Within SOGGA, tetragonal NiPd₂Cd₄ in #139 is found to have a unit cell volume of 228.8 Å³ and a number of formula units Z of 2.
Within SevenNet-0 (machine-learned potential), monoclinic NaHSn₂O₅ in #8 is found to have a cell volume V of 247.0 Å³ and a number of atoms in the cell of 18.
Within SevenNet-0 (machine-learned potential), orthorhombic MnCoPtNi in #25 is found to have a unit cell volume of 48.99 Å³, a number of atoms in the cell of 4 and a volume per atom of 12.25 Å³.
Within DFT-r2SCAN, trigonal Hf₁₉C₁₂Te₅ in #156 is found to have a conventional cell volume (36 atoms) of 572.0 Å³ and a volume per atom of 15.89 Å³.
trigonal TlFeMo₂O₈ in #164 was studied in r²SCAN+U, where its unit-cell volume equals 207.2 Å³ and its number of atoms in the cell equals 12.
rhombohedral SrHfO₂F₂ in #160 was studied in SevenNet-l3i5 (machine-learned potential), where its unit cell volume (hexagonal axes) equals 244.0 Å³ and its number of formula units Z equals 3.
hexagonal Sr₃Ca₃SnSi₂ in #190 was studied in PET-MAD-S 1.6 (machine-learned potential), where its cell volume equals 572.4 Å³, its number of formula units Z equals 2 and its volume per atom equals 31.80 Å³.
AlB2 in P6/mmm was studied in r²SCAN+rVV10, where its volume of the conventional unit cell (3 atoms) equals 25.32 Å³ and its volume per atom equals 8.441 Å³.
orthorhombic Ga₂Al₃N₄As in #44 was studied in MACE-MPA-0 (machine-learned potential), where its volume of the conventional unit cell (Z = 2) equals 261.9 Å³ and its volume per atom equals 13.09 Å³.
Within MACE-MPA-0 (machine-learned potential), LiMnS2 in R-3m (remark: not the ground state) is found to have a unit-cell volume (hexagonal axes, Z = 3) of 191.5 Å³.
Within DFT-r2SCAN, In3Ga2P4As in I-4m2 is found to have a cell volume V of 478.5 Å³ and a number of atoms in the cell of 20.
Within r²SCAN+U, trigonal Ba₂Mn₂F₁₁ in #145 is found to have a volume of the conventional unit cell of 661.5 Å³ and a number of atoms in the cell of 45.
monoclinic K₂Sc₂PuS₆ in #12 was studied in r²SCAN+rVV10, where its unit cell volume (Z = 2) equals 562.8 Å³.
KTl2VO4 in P-1 was studied in r²SCAN+rVV10, where its unit cell volume (Z = 2) equals 305.9 Å³.
tetragonal Bi₂FeAlO₆ in #123 was studied in SevenNet-l3i5 (machine-learned potential), where its unit-cell volume (10 atoms) equals 113.9 Å³.
Within r²SCAN+U, triclinic TlCoF₆ in #2 is found to have a volume of the conventional unit cell (8 atoms) of 108.0 Å³ and a volume per atom of 13.50 Å³.